compound; symmetry; method; result
CdZn6Se3Te4; R3m; Stillinger-Weber (force field); "volume of the unit cell (hexagonal axes) 1113 Å³; number of atoms in the cell 42"
CsAgO2; Cmcm; r2SCAN+rVV10; unit cell volume (16 atoms) 371.5 Å³
Sr2CoPd3Ge4; P-4m2; DFT-PBEsol; "unit-cell volume 187.5 Å³; number of atoms in the cell 10; volume per atom 18.75 Å³"
CdSbO2Br; P2_1/m; r2SCAN+rVV10; unit cell volume (10 atoms) 188.8 Å³
HfPtSe4; P2/m; vdW-DF-cx; "cell volume 137.6 Å³; number of atoms in the cell 6; volume per atom 22.93 Å³"
Pt3Pd5; I-4m2; DFT-r2SCAN; "unit-cell volume 241.0 Å³; number of formula units Z 2"
RbFeS2O8; P-3m1; PBE+U; "conventional cell volume 192.0 Å³; number of formula units Z 1"
Sc3BBi; Pm-3m; PET-OMat-S (machine-learned potential); unit-cell volume (Z = 1) 103.2 Å³
Gd3Ag2P4; Pnnm; PBE+U; "conventional cell volume 393.8 Å³; number of atoms in the cell 18; volume per atom 21.88 Å³"
CaLaAsS; R3m; r2SCAN+rVV10; unit cell volume (hexagonal axes, Z = 3) 318.8 Å³
La3Lu3Bi2O6; Cm; DFT-PBEsol; cell volume (28 atoms) 544.4 Å³
Mo12RhPb3; Fm-3; DFT-PBEsol; "cell volume 1046 Å³; number of formula units Z 4"
Cu3Au-type MnNi3; -; DFT-r2SCAN; "cell volume 44.64 Å³; number of atoms in the cell 4"
In2V2O7; C2/m; DFT-r2SCAN; "unit cell volume 292.8 Å³; number of atoms in the cell 22; volume per atom 13.31 Å³"
A15 Nb3Sn; Pm-3n; rVV10; "conventional cell volume 153.4 Å³; number of atoms in the cell 8"
Mn5PtGa3; C2/m; DFT-r2SCAN; "cell volume (Z = 4) 524.2 Å³; volume per atom 14.56 Å³"
NiPtCd2Al8; P2/m; DFT-PBEsol; "unit-cell volume (12 atoms) 216.4 Å³; volume per atom 18.03 Å³"
In2SbS; P4/mmm; r2SCAN+rVV10; "unit-cell volume (4 atoms) 99.48 Å³; volume per atom 24.87 Å³"
Au4In3Sb3; P3m1; DFT-r2SCAN; unit cell volume (Z = 1) 242.0 Å³
Cd3ZnS3Se; Cm; Stillinger-Weber (force field); "cell volume 387.8 Å³; number of formula units Z 2"
Ba2Ag8ZnHg; P-6m2; DFT-r2SCAN; "unit cell volume 274.2 Å³; number of formula units Z 1"
Na3Cd2ZrO6; C2/m; DFT-r2SCAN; cell volume (Z = 2) 306.2 Å³
Rb4Ta3SbO12; Pm; DFT-r2SCAN; "volume of the unit cell 262.2 Å³; number of atoms in the cell 20"
LiBGeO4; I-4; r2SCAN+D3(BJ); volume of the unit cell (14 atoms) 139.5 Å³
B2Sb3N4P; I-4m2; rMS-RPBEl; conventional cell volume (Z = 2) 277.6 Å³
Ga4PNSb2; Amm2; DFT-PBEsol; "unit cell volume 341.9 Å³; number of formula units Z 2"
YScSi2O7; C2; DFT-PBEsol; cell volume V (22 atoms) 266.8 Å³
BiTiNbO6; P1; DFT-r2SCAN; "unit cell volume 241.9 Å³; number of atoms in the cell 18"
Mg6Pd2Cu; P-3m1; HISS; volume of the conventional unit cell (9 atoms) 159.3 Å³
wolframite-type ScTaO4; -; DFT-PBEsol; "unit cell volume 139.2 Å³; number of formula units Z 2; volume per atom 11.60 Å³"
Sn9Si2C; P3m1; GFN1-xTB (tight binding); "volume of the conventional unit cell 334.8 Å³; number of formula units Z 1; volume per atom 27.90 Å³"
Sc3B5Sb; Cmcm; DFT-r2SCAN; "volume of the conventional unit cell 458.6 Å³; number of atoms in the cell 36"